Calculated properties

[PET-OMat-S+D3(BJ) (machine-learned potential)] Al3As2Sb [P3m1]: unit cell volume = 148.8 Å³, number of formula units Z = 1
[MACE-MPA-0 (machine-learned potential)] Na₂SnO₃ [#15]: volume of the unit cell (48 atoms) = 605.9 Å³
[r²SCAN+rVV10] CsSn₂I₅ [#12]: unit cell volume (32 atoms) = 1423 Å³
[PBE] Au2PbSnO4 [P-3m1]: volume of the conventional unit cell = 141.5 Å³, number of atoms in the cell = 8
[r2SCAN] V₆FeSn [#200]: unit-cell volume (8 atoms) = 111.2 Å³
[PBE] HfZr₅N₆ [#187]: volume of the unit cell (12 atoms) = 145.7 Å³, volume per atom = 12.14 Å³
[PBEsol] YAlSbAsO8 [I-4m2]: volume of the unit cell = 291.4 Å³, number of formula units Z = 2
[PET-OMat-S (machine-learned potential)] BaSrW₂O₈ [#82]: unit cell volume = 396.5 Å³, number of formula units Z = 2
[rVV10] Bi₄Se₃STe₂ [#6]: cell volume V = 314.1 Å³, number of formula units Z = 1
[SevenNet-0 (machine-learned potential)] Fe₂NiNO [#107]: cell volume = 95.97 Å³, number of formula units Z = 2
[PBEsol] ScTiSi [#129]: volume of the unit cell (6 atoms) = 105.7 Å³
[r2SCAN] Na₃Mg₃Hf₇TaN₁₄ [#146]: conventional cell volume (hexagonal axes) = 976.9 Å³, number of atoms in the cell = 84
[r2SCAN] BeGaBO₄ [#148]: unit cell volume (hexagonal axes, Z = 18) = 1113 Å³
[BEEF-vdW] MgBe₃Po₄ [#215]: unit cell volume (8 atoms) = 231.2 Å³
[HSE06+D3(BJ)] SnH3BrClF [Pnma]: unit cell volume (Z = 4) = 600.1 Å³, volume per atom = 21.43 Å³
[r2SCAN] KMgSb [#129]: unit cell volume = 191.1 Å³, number of formula units Z = 2
[PET-OMAD-S (machine-learned potential)] NbMo₂ [#69]: volume of the conventional unit cell = 191.7 Å³, number of atoms in the cell = 12
[r2SCAN] PbSn [#123]: volume of the unit cell = 61.97 Å³, number of formula units Z = 1, volume per atom = 30.99 Å³
[rev-vdW-DF2] SnCuO₂ [#129]: unit cell volume (8 atoms) = 130.6 Å³
[SevenNet-0 (machine-learned potential)] Pd4AgCuIn2 [Pm]: unit cell volume = 132.4 Å³, number of formula units Z = 1
[r2SCAN] NbTi₃Si₄ [#47]: volume of the conventional unit cell (8 atoms) = 118.0 Å³
[PBE+U] Er₂GdY₃Al₁₈ [#160]: cell volume (hexagonal axes) = 1402 Å³, number of atoms in the cell = 72, volume per atom = 19.47 Å³
[HSE06+D3] Pt₃PdS₈ [#166]: conventional cell volume (hexagonal axes, Z = 3) = 708.4 Å³
[r2SCAN] AuAg [#51]: unit cell volume (Z = 2) = 69.68 Å³
[HSE06] Ti₂Pt₂Pd₂InAl [#115]: volume of the conventional unit cell = 125.5 Å³, number of formula units Z = 1
[LDA] B₃AlN₄ [#156]: volume of the unit cell (Z = 1) = 54.52 Å³
[r2SCAN] Ir3Cu [P4/mmm]: cell volume (Z = 1) = 54.44 Å³
[HSE06] Mg₂NiCuZn₂ [#12]: volume of the conventional unit cell = 179.5 Å³, number of atoms in the cell = 12, volume per atom = 14.96 Å³
[PET-OMAD-S (machine-learned potential)] ZnGePAs [#24]: cell volume = 335.9 Å³, number of atoms in the cell = 16, volume per atom = 20.99 Å³
[SevenNet-0 (machine-learned potential)] GeTiO₄ [#47]: unit cell volume = 123.0 Å³, number of atoms in the cell = 12, volume per atom = 10.25 Å³
[LDA] HfRuAl₂ [#216]: cell volume V (Z = 4) = 241.9 Å³
[PET-OMat-S (machine-learned potential)] Ag₃Cr₃Se₂STe₃ [#8]: unit cell volume = 554.1 Å³, number of atoms in the cell = 24